First-principles data

With r2SCAN, we obtain for AuTlS$_2$ (space group P4/mbm, No. 127) a cell volume of 201.6 Å³ and a number of atoms in the cell of 8. With PBEsol, we obtain for BaAg2HfS4 (space group I222) a cell volume of 383.6 Å³ and a number of formula units Z of 2. Calculations on NaTaWN$_4$ (space group P$\bar{1}$, No. 2) with r2SCAN yield a cell volume (Z = 2) of 182.6 Å³ and a volume per atom of 13.04 Å³. With r2SCANh, we obtain for NaBa4Sb3O12 (space group Im-3m) a cell volume (40 atoms) of 566.4 Å³. With PBEsol, we obtain for PbCd$_2$HgSe$_4$ (space group Ama2, No. 40) a cell volume (Z = 4) of 987.5 Å³. With PBEsol, we obtain for SiS$_2$ (space group C2/m, No. 12) a cell volume of 303.6 Å³ and a number of atoms in the cell of 18. Calculations on Y$_6$Te$_2$Se (space group C2/m, No. 12) with r2SCAN+rVV10 yield a cell volume of 502.9 Å³ and a number of formula units Z of 2. With TM, we obtain for V$_5$TaIr$_2$ (space group P$\bar{4}$m2, No. 115) (remark: doubtful: the cell isn't fully relaxed) a cell volume (Z = 1) of 112.3 Å³.